KBeAlAsP (space group Imm2, #44); r²SCAN+rVV10; net moment per formula unit 0.00 μB
YbB₆ (space group Pm3̄m, #221); optB88-vdW; net moment per formula unit 0.00 μB